Simulation summary

(11-20)-oriented β-Be3N2 surface, outermost layer Be3N2, subsurface Be3N2, from the bulk band edges by r2SCAN -> surface ionisation energy 5.70 eV
(01-18)-oriented ordered Ba0.25Ca0.75Se surface (space group R-3m) by r²SCAN+rVV10 -> surface ionisation energy 4.76 eV